Computed values

We ran r²SCAN on WRh5Pt6 (Immm) and found that its unit cell volume is 351.1 Å³ and its number of atoms in the cell is 24. We ran r2SCAN+D4 on PtGaI7 (Cm) and found that its unit cell volume (Z = 2) is 720.5 Å³. We ran PBE+D3(BJ) on InSb3Se3Te3 (Cm) and found that its conventional cell volume (Z = 2) is 584.6 Å³ and its volume per atom is 29.23 Å³. When C5Ge3Si2 (Cm) is calculated with PET-MAD-S 1.6 (machine-learned potential), the unit-cell volume is 228.2 Å³, the number of formula units Z is 2 and the volume per atom is 11.41 Å³. We ran GGA-PBE on Cu2MgSiSe4 (P-3m1) and found that its cell volume V (8 atoms) is 185.5 Å³ and its volume per atom is 23.19 Å³. We ran vdW-DF3-opt2 on HfTiAu (P4/nmm) and found that its unit-cell volume is 110.0 Å³ and its number of atoms in the cell is 6. When Ba2MgPd (R3m) is calculated with SCAN, the unit cell volume (hexagonal axes) is 487.2 Å³, the number of atoms in the cell is 12 and the volume per atom is 40.60 Å³. When InGaNAs (R3m) is calculated with GGA-PBE, the volume of the unit cell (hexagonal axes) is 236.2 Å³, the number of formula units Z is 3 and the volume per atom is 19.68 Å³. We ran GGA-PBEsol on VIr2Ni2 (C2/m) and found that its cell volume (Z = 2) is 123.4 Å³. We ran HSE on MgCo2AsP (Fmm2) and found that its conventional cell volume is 266.1 Å³ and its number of formula units Z is 4. We ran rVV10 on K2ThI6 (P-31m) and found that its unit cell volume (9 atoms) is 422.6 Å³ and its volume per atom is 46.95 Å³. When TlBiTeSe (C2/m) is calculated with GGA-PBEsol, the unit cell volume is 496.3 Å³ and the number of atoms in the cell is 16.